We ran DFT (r2SCAN) on FeSc2Ta in P4mm, No. 99 and found that its electrons per atom (filled shells, Sc 3d) is 1.9, its band centre from the Fermi level (filled shells, Sc 3d) is -1.18 eV, its electrons per atom (filled shells, Ta 5d) is 4.2, its band centre from the Fermi level (filled shells, Ta 5d) is -1.99 eV, its electrons per atom (filled shells, Fe 3d) is 6.9 and its band centre from the Fermi level (filled shells, Fe 3d) is -1.94 eV. We ran DFT (r2SCAN) on RhSiY in P2_1/c, No. 14 and found that its electrons per atom (filled shells, Y 4d) is 2.0, its band centre from the Fermi level (filled shells, Y 4d) is -2.70 eV, its electrons per atom (filled shells, Rh 4d) is 8.4, its band centre from the Fermi level (filled shells, Rh 4d) is -3.03 eV, its electrons per atom (filled shells, Si 3p) is 2.9 and its band centre from the Fermi level (filled shells, Si 3p) is -3.46 eV. When BiCu2O2PrS2 in P4mm, No. 99 is calculated with DFT (r2SCAN), the electrons per atom (filled shells, Cu 3d) is 9.8, the band centre from the valence band top (filled shells, Cu 3d) is -1.97 eV, the electrons per atom (filled shells, O 2p) is 4.9, the band centre from the valence band top (filled shells, O 2p) is -4.03 eV, the electrons per atom (filled shells, S 3p) is 4.9 and the band centre from the valence band top (filled shells, S 3p) is -3.73 eV. We ran r2SCAN+rVV10 on C22H38O6 in P1, No. 1 and found that its electrons per atom (filled shells, C 2p) is 2.9, its band centre from the valence band top (filled shells, C 2p) is -4.65 eV, its electrons per atom (filled shells, H 1s) is 0.7, its band centre from the valence band top (filled shells, H 1s) is -4.90 eV, its electrons per atom (filled shells, O 2p) is 4.5 and its band centre from the valence band top (filled shells, O 2p) is -3.61 eV. We ran DFT (r2SCAN) on AgLaO8S2 in P-1, No. 2 and found that its electrons per atom (filled shells, Ag 4d) is 10, its band centre from the valence band top (filled shells, Ag 4d) is -0.56 eV, its electrons per atom (filled shells, La 5d) is 1.1, its band centre from the valence band top (filled shells, La 5d) is -4.87 eV, its electrons per atom (filled shells, La 4f) is 0.2 and its band centre from the valence band top (filled shells, La 4f) is -3.31 eV. We ran DFT (r2SCAN) on CuPt2Sr2 in Immm, No. 71 and found that its electrons per atom (filled shells, Pt 5d) is 9.4, its band centre from the Fermi level (filled shells, Pt 5d) is -2.99 eV, its electrons per atom (filled shells, Cu 3d) is 9.8 and its band centre from the Fermi level (filled shells, Cu 3d) is -2.60 eV. We ran r2SCAN+U on Fe3(SO4)4·2H2O in P2_1/c, No. 14 and found that its electrons per atom (filled shells, O 2p) is 4.9 and its band centre from the valence band top (filled shells, O 2p) is -4.97 eV. We ran r2SCAN+rVV10 on YPSe3S in P-1 and found that its electrons per atom (filled shells, Y 4d) is 1.7, its electrons per atom (filled shells, P 3p) is 2.9, its electrons per atom (filled shells, Se 4p) is 4.5, its band centre from the valence band top (filled shells, Se 4p) is -2.08 eV, its electrons per atom (filled shells, S 3p) is 4.5 and its band centre from the valence band top (filled shells, S 3p) is -2.22 eV. We ran r2SCAN+rVV10 on C16H19NO3S in P21 and found that its electrons per atom (filled shells, C 2p) is 2.9, its band centre from the valence band top (filled shells, C 2p) is -4.84 eV, its electrons per atom (filled shells, H 1s) is 0.7, its band centre from the valence band top (filled shells, H 1s) is -5.27 eV, its electrons per atom (filled shells, O 2p) is 4.7 and its band centre from the valence band top (filled shells, O 2p) is -3.49 eV. When TiFeNiGa in F-43m is calculated with DFT (r2SCAN), the electrons per atom (filled shells, Ga 4s) is 1.2, the band centre from the Fermi level (filled shells, Ga 4s) is -7.63 eV, the electrons per atom (filled shells, Ga 4p) is 2.8 and the band centre from the Fermi level (filled shells, Ga 4p) is -3.51 eV. We ran DFT (r2SCAN) on NiPt2Y3Zn3 in P-62m, No. 189 and found that its electrons per atom (filled shells, Zn 3d) is 10 and its band centre from the Fermi level (filled shells, Zn 3d) is -7.25 eV. When PV3 in P4_2/n, No. 86 is calculated with DFT (r2SCAN), the electrons per atom (filled shells, V 3d) is 4.0, the band centre from the Fermi level (filled shells, V 3d) is -1.84 eV, the electrons per atom (filled shells, P 3p) is 3.8 and the band centre from the Fermi level (filled shells, P 3p) is -5.10 eV. We ran DFT (r2SCAN) on CuLa2Rh in Amm2, No. 38 and found that its electrons per atom (filled shells, Cu 3d) is 9.7 and its band centre from the Fermi level (filled shells, Cu 3d) is -3.36 eV. When AuCo2Sc5 in I4/mcm, No. 140 is calculated with DFT (r2SCAN), the electrons per atom (filled shells, Sc 3d) is 1.9, the band centre from the Fermi level (filled shells, Sc 3d) is -1.69 eV, the electrons per atom (filled shells, Co 3d) is 8.0, the band centre from the Fermi level (filled shells, Co 3d) is -1.74 eV, the electrons per atom (filled shells, Au 5d) is 9.5 and the band centre from the Fermi level (filled shells, Au 5d) is -5.34 eV. We ran DFT (r2SCAN) on Y3GaAl3 in Imm2 and found that its electrons per atom (filled shells, Al 3p) is 2.3 and its band centre from the Fermi level (filled shells, Al 3p) is -2.33 eV. When Ca2GeRh4Sb3 in P-4m2, No. 115 is calculated with DFT (r2SCAN), the electrons per atom (filled shells, Rh 4d) is 8.6, the band centre from the Fermi level (filled shells, Rh 4d) is -2.75 eV, the electrons per atom (filled shells, Ge 4s) is 1.5, the band centre from the Fermi level (filled shells, Ge 4s) is -8.95 eV, the electrons per atom (filled shells, Ge 4p) is 2.9 and the band centre from the Fermi level (filled shells, Ge 4p) is -3.47 eV.